{"formula": "RaHo2PdO5", "sg": "P4/mbm", "xc": "PBEsol, with HSE06's band energies", "acoustic phonon contribution to electron resistivity (to the nearest 5%) [%]": 0.00, "electron momentum relaxation time [fs]": 2, "mobility of electrons along the most favourable axis, calculated with full matrix elements [cm² V⁻¹ s⁻¹]": 3, "magnitude of the Seebeck coefficient at an electron concentration of 10¹⁸ cm⁻³ in that model [uV/K]": 690, "electron density-of-states effective mass (HSE06) [m_e]": 8.21, "ab-plane electron mobility μe for tetragonal, trigonal or hexagonal symmetry [cm² V⁻¹ s⁻¹]": 1}
{"formula": "Ba3AlAs3", "sg": "Cmce", "xc": "PBEsol, with HSE06's band energies", "acoustic phonon contribution to electron resistivity (to the nearest 5%) [%]": 0.00, "electron momentum relaxation time [fs]": 15, "mobility of electrons along the most favourable axis, calculated with full matrix elements [cm² V⁻¹ s⁻¹]": 52, "magnitude of the Seebeck coefficient at an electron concentration of 10¹⁸ cm⁻³ in that model [uV/K]": 430, "electron density-of-states effective mass (HSE06) [m_e]": 0.69, "n-type weighted mobility μn(md*/m0)^(3/2) [cm² V⁻¹ s⁻¹]": 22}